Simulation summary

## Y3GaN (Pm-3m), (1 1 1)-oriented surface, outermost layer a half layer of N, subsurface Y3Ga
r2SCAN results
surface energy γ: 1.52 J/m²

## K3Ce2HfSe6 (C2/m)
r²SCAN+rVV10 results
Fermi-level DOS including spin-orbit effects: 0.48 per eV per atom

## Sc2MnPtC (P4/mmm)
r2SCAN results
Fermi-level DOS including spin-orbit effects: 0.32 per eV per atom
cohesive energy per atom with spin-orbit coupling (SOC): 5.58 eV per atom

## NiRh4Pd (P4/mmm)
r2SCAN results
shear modulus μ: 109 GPa
Young's modulus: 280 GPa
Poisson's ratio: 0.29
ρ: 11.8 g/cm³
bulk modulus: 219 GPa
universal anisotropy: 0.49

## Zn3In2F8 (C2/m), for T = 300 K
r²SCAN+rVV10 results
phonon frequency below which 50% of the heat is carried: 28 cm-1
phonon frequency below which 90% of the heat is carried: 147 cm-1

## Ba2Ta2O7 (Imma)
r2SCAN results
lowest zone-centre optic mode frequency (negative when imaginary): -35.08 cm-1
⟨ε_∞⟩: 4.541
direction-averaged n(0): 2.131

## Ta6CN2 (P-31m)
r2SCAN results
average net Bader charge per Ta atom: 0.98 e
average net Bader charge per C atom: -2.11 e
average net Bader charge per N atom: -1.87 e

## amorphous Al2HfO5, point defect C_i, mean value for the sites sampled
HSE06 results
remark: this method missed its lab check; a learned potential made the glass
E_t − E_V, vertical transition -3 → -2: 1.78 eV
vertical transition level (-3 → -2), depth below the conduction band minimum: 3.95 eV
E_t − E_V, vertical transition -3 → -4: 5.31 eV
vertical transition level (-3 → -4), depth below the conduction band minimum: 0.42 eV
E_t − E_V, vertical transition -4 → -3: 2.27 eV
vertical transition level (-4 → -3), depth below the conduction band minimum: 3.46 eV